Computed values

Q: What does r²SCAN+SOC give for Ir2Ti2SiGe [#187]?
A: The unit-cell volume is 87.85 Å³ and the number of atoms in the cell is 6.

Task: estimate the r2SCAN result for CoSi [#63].
Answer: unit cell volume 86.48 Å³ and number of atoms in the cell 8

Q: What does SevenNet-l3i5 (machine-learned potential) give for PbGeN6Br2 [#6]?
A: The cell volume V is 195.3 Å³ and the number of formula units Z is 1.

Task: estimate the PBE result for ZrGa3 [I4/mmm].
Answer: volume of the unit cell 140.9 Å³ and number of formula units Z 2

Task: estimate the r2SCAN result for Mg7S3SeTe3 [#160].
Answer: volume of the conventional unit cell (hexagonal axes) 1161 Å³ and number of formula units Z 3

Task: estimate the HISS result for Ti2Ru2C3 [C2/m].
Answer: volume of the unit cell (Z = 2) 153.3 Å³ and volume per atom 10.95 Å³

Task: estimate the r2SCAN result for Al3Pd2Y [#191].
Answer: volume of the conventional unit cell 104.6 Å³ and number of atoms in the cell 6

Q: What does r2SCAN give for FePt6Cu [P4/mmm]?
A: The cell volume is 116.3 Å³ and the number of formula units Z is 1.

Q: What does PBE give for MnCs5S4 [#82]?
A: The unit cell volume (20 atoms) is 792.2 Å³ and the volume per atom is 39.61 Å³.

Task: estimate the WC result for Ga6AsSb5 [Cm].
Answer: volume of the conventional unit cell 673.8 Å³ and number of formula units Z 2

Task: estimate the r2SCAN result for AgBGeO4 [#82].
Answer: volume of the conventional unit cell 167.6 Å³, number of formula units Z 2 and volume per atom 11.97 Å³

Task: estimate the PET-OMat-S+D3(BJ) (machine-learned potential) result for Mg5SrN2Sb2 [#139].
Answer: unit cell volume 359.6 Å³, number of atoms in the cell 20 and volume per atom 17.98 Å³

Task: estimate the AM05 result for wurtzite AlN [#186].
Answer: unit-cell volume 42.06 Å³, number of atoms in the cell 4 and volume per atom 10.51 Å³

Task: estimate the PBE+D3 result for VOCl [#59].
Answer: volume of the conventional unit cell 92.34 Å³ and number of formula units Z 2

Task: estimate the PET-OMat-S+D3(BJ) (machine-learned potential) result for B3AlSb4 [#6].
Answer: unit cell volume (Z = 1) 164.2 Å³

Q: What does WC give for BaHfAs2 [P63/mmc]?
A: The unit-cell volume is 204.9 Å³ and the number of formula units Z is 2.

Task: estimate the r2SCAN result for GaAgZr [#107].
Answer: cell volume V 108.7 Å³, number of atoms in the cell 6 and volume per atom 18.12 Å³

Task: estimate the r²SCAN+D3(BJ)-ATM result for In5PdSc [#123].
Answer: cell volume V (7 atoms) 154.1 Å³

Task: estimate the r²SCAN+rVV10 result for Pb3SnO6 [#146].
Answer: volume of the conventional unit cell (hexagonal axes) 497.8 Å³ and number of atoms in the cell 30

Q: What does r2SCAN give for NaTiF5 [I212121]?
A: The unit cell volume (28 atoms) is 475.4 Å³.

Task: estimate the MACE-MPA-0 (machine-learned potential) result for Ti2Co3Nb [#123].
Answer: unit-cell volume (Z = 1) 81.42 Å³ and volume per atom 13.57 Å³

Q: What does r²SCAN+rVV10 give for GaInTl2Te4 [#121]?
A: The unit cell volume is 508.2 Å³ and the number of atoms in the cell is 16.

Q: What does r²SCAN+D3(BJ) give for GaZnPd4P [#123]?
A: The cell volume V is 101.3 Å³, the number of formula units Z is 1 and the volume per atom is 14.47 Å³.

Task: estimate the SevenNet-l3i5 (machine-learned potential) result for Cu2RbCs3P2 [#6] (remark: doubtful: it relaxed to a cell whose proportions differ from the given one's by over 8%).
Answer: volume of the conventional unit cell 260.2 Å³ and number of formula units Z 1

Task: estimate the r²SCAN+rVV10 result for V2Al3AgO10 [#166].
Answer: unit-cell volume (hexagonal axes) 541.9 Å³, number of formula units Z 3 and volume per atom 11.29 Å³

Task: estimate the r2SCAN result for Zr2In [C2/m].
Answer: conventional cell volume 272.6 Å³ and number of atoms in the cell 12

Q: What does PBEsol give for Cr3VSi4 [#146]?
A: The unit cell volume (hexagonal axes) is 289.0 Å³ and the number of formula units Z is 3.

Task: estimate the PET-MAD-S 1.6 (machine-learned potential) result for MoTiN2 [#164].
Answer: conventional cell volume 39.58 Å³ and number of atoms in the cell 4

Q: What does vdW-DF2 give for C15 Ir2Sr?
A: The unit-cell volume (Z = 8) is 506.5 Å³ and the volume per atom is 21.10 Å³.

Task: estimate the r²SCAN+rVV10 result for Na5CsAs2 [#156].
Answer: unit-cell volume (8 atoms) 239.3 Å³ and volume per atom 29.91 Å³

Task: estimate the HSE06 result for GaIn5As4Sb2 [#21].
Answer: volume of the unit cell 707.6 Å³ and number of atoms in the cell 24

Q: What does r2SCAN give for MnPdZn2 [I4/mmm]?
A: The unit cell volume (Z = 2) is 113.5 Å³.